Calculated properties

titanium tantalum nitride (Ti₂TaN₂) [No. 129]; DFT-r2SCAN; net magnetic moment: 0.00 μB per formula unit
intermetallic CoNi₂Cu [No. 166]; PBEsol+SOC; magnetic moment: 2.68 μB/formula unit
Y(BF4)3 [R3c]; DFT-r2SCAN; total magnetic moment per formula unit: 0.00 μB
V6GaSi [Pm-3]; DFT-r2SCAN; net magnetic moment: 2.33 μB/formula unit
intermetallic TaVPt₆ [No. 65]; rSCAN (remark: another spin order may be lower); magnetic moment: 1.25 μB/formula unit
CdV₂O₆ (cadmium metavanadate) [No. 60]; r2SCAN+U; magnetic moment: 0.00 μB per formula unit
intermetallic NiCu₂Zn₃ [No. 123]; DFT-r2SCAN; magnetic moment per formula unit: 0.00 μB
tin vanadium germanide (SnV₃Ge₄) [No. 215]; DFT-PBEsol (remark: another spin order may be lower); total spin moment: 2.79 μB/formula unit
P₅S [No. 44]; DFT-r2SCAN; magnetic moment: 0.00 μB per formula unit
intermetallic CePt₄Cd [No. 216]; DFT-r2SCAN; magnetic moment: 0.42 μB per formula unit
Ni₃SiH [No. 221]; DFT-r2SCAN; magnetic moment per formula unit: 0.00 μB
barium cobalt tin oxide (Ba₃CoSn₂O₉) [No. 164]; r2SCAN+U; total magnetization: 0.00 μB per formula unit